First-principles data

At the r2SCAN meta-GGA level, Ba2InRuO6 (P-3m1) shows a crystal density of 6.77 g/cm³. According to r²SCAN+rVV10, a-Hf–Al–La–O (25.8 at.% Hf, 6.3 at.% Al, 2.8 at.% La and 65.2 at.% O) (remark: a learned potential made the glass) has a volumetric mass density of 8.36 g/cm³. At the r²SCAN+rVV10 level, a-Zr–La–Ge–O (17.7 at.% Zr, 12 at.% La, 5.7 at.% Ge and 64.7 at.% O) (remark: a learned potential made the glass) shows a mass per unit volume of 5.633 g/cm³, an elastic modulus (E) of 112.103 GPa, a mean cation coordination number of 6.401, a bond length averaged over all bonds of 2.250 angstrom and a formation energy E_f of -3.405 eV atom⁻¹. At the a learned potential level, amorphous Ge34Sb11Se55 shows a density (d) of 4.708 g/cm³, a total atom concentration of 34.778 atoms/nm³ and a mean coordination number ⟨r⟩ of 2.864. At the r²SCAN+rVV10 level, SrCe(PO4)2 (C2/m) shows a crystal density of 4.11 g/cm³, a signed distance to the hull of all other phases (positive above) of 65 meV/atom and a cohesion energy of 6.06 eV atom⁻¹. At the GGA-PBEsol level, Li2Al2GeO6 (C2/m) shows a crystal density of 3.925 g/cm³, an average nearest-neighbor distance ⟨dNN⟩ of 1.932 angstrom, an a-axis lattice constant of 4.891 angstrom, a cell parameter along the b axis of 8.456 angstrom, a lattice parameter c of 5.092 angstrom and a conventional-cell β of 108.2 °. At the r2SCAN meta-GGA level, BiNiO2F (Cc) shows a crystal density of 8.29 g/cm³, a signed distance to the hull of all other phases (positive above) of 86 meV/atom and a cohesion energy of 4.25 eV atom⁻¹. At the r²SCAN+rVV10 level, amorphous Si75Ba25 oxynitride with 36% N (remark: a learned potential made the glass) shows a mass per unit volume of 3.569 g/cm³, an elastic modulus (E) of 88.7 GPa, a mean cation coordination number of 4.93, a bond length averaged over all bonds of 2.153 angstrom and a formation energy E_f of -2.35 eV atom⁻¹. According to r2SCAN meta-GGA, tantalum oxide nitride (Pca2_1) has a crystal density of 10.07 g/cm³, a signed distance to the hull of all other phases (positive above) of 101 meV/atom and a cohesion energy of 7.27 eV atom⁻¹. According to r²SCAN+rVV10, Rb2KTe3 (Pbam) has a crystal density of 4.35 g/cm³, a signed distance to the hull of all other phases (positive above) of 31 meV/atom and a cohesion energy of 2.68 eV atom⁻¹. According to a learned potential, a-Si–Mg–Sr–O–N (17.3 at.% Si, 16.4 at.% Mg, 10.6 at.% Sr, 44 at.% O and 11.7 at.% N) has a density (d) of 3.330 g/cm³, a total atom concentration of 74.751 atoms/nm³ and a mean cation coordination number of 4.976. At the r2SCAN meta-GGA level, Lu2AsBi (P4/nmm) shows a crystal density of 8.755 g/cm³, an average nearest-neighbor distance ⟨dNN⟩ of 2.779 angstrom, an a-axis lattice constant of 4.877 angstrom, a lattice parameter c of 10.11 angstrom and an As-site bond length averaged over the 5 nearest neighbours of 2.699 angstrom. At the r2SCAN meta-GGA level, cuprous nitrate (R-3c) shows a crystal density of 4.21 g/cm³, a signed distance to the hull of all other phases (positive above) of 164 meV/atom and a cohesion energy of 3.73 eV atom⁻¹. According to r2SCAN meta-GGA, Ba2Ir3O8 (C2/m) has a crystal density of 8.27 g/cm³, a signed distance to the hull of all other phases (positive above) of 41 meV/atom and a cohesion energy of 5.27 eV atom⁻¹. According to r2SCAN meta-GGA, TiW7 (Im-3m) has a crystal density of 17.51 g/cm³, a signed distance to the hull of all other phases (positive above) of 7 meV/atom, a cohesion energy of 7.62 eV atom⁻¹ and a DOS at the Fermi level of 0.31 per eV per atom. According to r2SCAN meta-GGA, Nb2MnBe2Al (Cmcm) has a crystal density of 5.83 g/cm³, a cohesion energy of 4.79 eV atom⁻¹ and a DOS at the Fermi level of 0.671 per eV per atom.